First-principles data

| Crystal | Space group | Functional | Volume-specific absorption cross-section σ_abs/V of a small sphere in H₂O (400–700 nm) [μm²/μm³] | Volume-specific absorption cross-section σ_abs/V of a small sphere in H₂O (700–1350 nm) [μm²/μm³] |
|---|---|---|---|---|
| LaPdAu2 | Cmcm | r²SCAN | 17 | 6.8 |